Computed values

- Mn3FeC4 (Pmm2): r²SCAN+rVV10 (remark: another spin order may be lower) total spin moment per formula unit 8.54 μB
- tantalum pentoxide (Ta2O5) (C2/m): r²SCAN+rVV10 total spin moment per formula unit 0.00 μB
- MnPd7 (Fm-3m): r²SCAN total spin moment per formula unit 6.43 μB
- TlBaScBr6 (P21): r²SCAN total spin moment per formula unit 0.00 μB
- tetrataenite (NiFe): revPBE total spin moment per formula unit 3.25 μB
- MoMn (Cmmm): PBEsol (remark: another spin order may be lower) total spin moment per formula unit 1.31 μB
- Ca2FeIr3Si4 (P-4m2): r²SCAN total spin moment per formula unit 0.00 μB
- La2MgMnNi8 (P-4m2): r²SCAN total spin moment per formula unit 6.49 μB